Calculated properties

Formula; Space group; Theory; Result
InAl5N6; Cm; revTPSS; "unit cell volume 271.2 Å³; number of atoms in the cell 24"
Ta4PbAs3; Pmm2; r2SCAN; unit cell volume (Z = 1) 149.7 Å³
AlN; P-6m2; LDA; "unit cell volume 17.33 Å³; number of atoms in the cell 2"
BaGa; Cmcm; PBE; "unit cell volume 284.0 Å³; number of atoms in the cell 8"
Rb2CdGeTe4; I-42m; r2SCAN; unit cell volume (Z = 2) 580.6 Å³
osbornite (TiN); -; GFN1-xTB (tight binding); unit cell volume (8 atoms) 73.33 Å³
ordered CuInS1.5Se0.5; C2; PBEsol; unit cell volume (16 atoms) 345.4 Å³
FeCuGa; P63/mmc; r2SCAN; "unit cell volume 76.08 Å³; number of formula units Z 2"
V5MoNi2; P-4m2; PET-OMat-S (machine-learned potential); "unit cell volume 103.9 Å³; number of formula units Z 1"
ordered InP0.25As0.5Sb0.25; I-42m; PBEsol; "unit cell volume 462.7 Å³; number of atoms in the cell 16"
Sc2Cr3O12; P213; r2SCAN; "unit cell volume 1180 Å³; number of atoms in the cell 68"
TbYAl4; P6/mmm; PBEsol; unit cell volume (Z = 1) 122.6 Å³